DFT results

Task: estimate the r²SCAN+rVV10 result for the zinc indium antimonide Zn₃InSb₃ [R3̄, rhombohedral].
Answer: states at the Fermi level per eV per atom of its element (Zn 3d) 0.012, states at the Fermi level per eV per atom of its element (In 5s) 0.27, states at the Fermi level per eV per atom of its element (In 5p) 0.095, states at the Fermi level per eV per atom of its element (Sb 5s) 0.019 and states at the Fermi level per eV per atom of its element (Sb 5p) 0.48